Computed values

When Eu_Y in 4M-yttrium fluoroselenide (site 2e at 0.54 0.25 0.37) is calculated with r2SCAN with HSE06 band edges, the (0/−) thermodynamic transition level above the valence band edge is 1.31 eV and the (0/−) thermodynamic transition level below the conduction band edge is 1.74 eV.
When Co_Ga in gallium vanadate (GaVO₄) in C2/m, no. 12 is calculated with HSE, the (3+/+) thermodynamic transition level above the valence band edge is 0.28 eV, the (3+/+) thermodynamic transition level below the conduction band edge is 3.43 eV, the (+/0) thermodynamic transition level above the valence band edge is 0.87 eV, the (+/0) thermodynamic transition level below the conduction band edge is 2.84 eV, the (0/−) thermodynamic transition level above the valence band edge is 2.00 eV and the (0/−) thermodynamic transition level below the conduction band edge is 1.71 eV.
When Dy on Cu's site in Cu3TaTe4 in P-43m is calculated with r2SCAN+rVV10 with HSE06 band edges (remark: 4f levels left out), the (2+/+) thermodynamic transition level above the valence band edge is 0.48 eV, the (2+/+) thermodynamic transition level below the conduction band edge is 1.24 eV, the (+/0) thermodynamic transition level above the valence band edge is 1.19 eV, the (+/0) thermodynamic transition level below the conduction band edge is 0.53 eV, the (0/−) thermodynamic transition level above the valence band edge is 1.57 eV and the (0/−) thermodynamic transition level below the conduction band edge is 0.15 eV.
We ran r2SCAN with HSE06 band edges on Hᵢ in HfBaSi₃O₉ in P6̄c2, no. 188 and found that its (+/−) thermodynamic transition level above the valence band edge is 4.17 eV and its (+/−) thermodynamic transition level below the conduction band edge is 2.30 eV.
We ran r2SCAN with HSE06 band edges on N_O in carlfriesite (CaTe₃O₈) (site 8f at 0.1 0.09 0.41) and found that its (3+/2+) thermodynamic transition level above the valence band edge is 0.69 eV, its (3+/2+) thermodynamic transition level below the conduction band edge is 3.01 eV, its (0/−) thermodynamic transition level above the valence band edge is 1.30 eV and its (0/−) thermodynamic transition level below the conduction band edge is 2.39 eV.
When O_Sb in Al₂Sr₅Sb₆ in Pnma, no. 62 (site 8d at 0.17 0.56 0.17) is calculated with r2SCAN+rVV10 with HSE06 band edges (remark: further charges may be stable), the (+/−) thermodynamic transition level above the valence band edge is 0.80 eV and the (+/−) thermodynamic transition level below the conduction band edge is 0.49 eV.
We ran HSE on C_Sb in ZnLaSbO in P4/nmm, no. 129 and found that its (0/−) thermodynamic transition level above the valence band edge is 0.01 eV and its (0/−) thermodynamic transition level below the conduction band edge is 0.57 eV.
When Hf on Al's site next to Si on Al's site in wurtzite AlN in P63mc is calculated with r²SCAN (remark: the host may rearrange around Hf_Al–Si_Al(-2)), the (−/2−) thermodynamic transition level above the valence band edge is 4.86 eV.
When O on N's site in Ba2CaC6O6N6 in R-3 is calculated with r2SCAN with HSE06 band edges, the (+/−) thermodynamic transition level above the valence band edge is 4.29 eV and the (+/−) thermodynamic transition level below the conduction band edge is 1.74 eV.
We ran HSE on Al_Ti in barium titanium oxide (BaTiO₃) in Amm2, no. 38 (remark: By its imaginary polar vibration the perfect crystal would distort at 0 K, and these numbers are for the undistorted form) and found that its (+/−) thermodynamic transition level above the valence band edge is 0.92 eV and its (+/−) thermodynamic transition level below the conduction band edge is 3.01 eV.
We ran HSE on Hᵢ in AlGaCu₂O₄ in P3̄m1, no. 164 and found that its (+/0) thermodynamic transition level above the valence band edge is 0.73 eV, its (+/0) thermodynamic transition level below the conduction band edge is 2.15 eV, its (0/−) thermodynamic transition level above the valence band edge is 2.19 eV and its (0/−) thermodynamic transition level below the conduction band edge is 0.69 eV.
We ran HSE on Hᵢ-Ge_Si in c-silicon and found that its (+/−) thermodynamic transition level above the valence band edge is 0.73 eV and its (+/−) thermodynamic transition level below the conduction band edge is 0.42 eV.
We ran r2SCAN with HSE06 band edges on Mg on Ga's site in ScGa3N4 in Cm (site 2a at 0.24 0 0.9) and found that its (0/−) thermodynamic transition level above the valence band edge is 0.61 eV and its (0/−) thermodynamic transition level below the conduction band edge is 2.77 eV.
When O_Sb in ordered In₀.₅Al₀.₅Sb in P4̄m2, no. 115 is calculated with HSE, the (+/−) thermodynamic transition level above the valence band edge is 0.51 eV and the (+/−) thermodynamic transition level below the conduction band edge is 0.75 eV.
When Sn on Bi's site in Bi3ScO6 in R-3 is calculated with r2SCAN with HSE06 band edges, the (+/−) thermodynamic transition level above the valence band edge is 2.19 eV and the (+/−) thermodynamic transition level below the conduction band edge is 1.27 eV.
We ran r2SCAN with HSE06 band edges on Caᵢ in scheelite calcium tungsten oxide (remark: further charges may be stable) and found that its (2+/+) thermodynamic transition level above the valence band edge is 3.87 eV, its (2+/+) thermodynamic transition level below the conduction band edge is 1.82 eV, its (+/0) thermodynamic transition level above the valence band edge is 4.55 eV and its (+/0) thermodynamic transition level below the conduction band edge is 1.13 eV.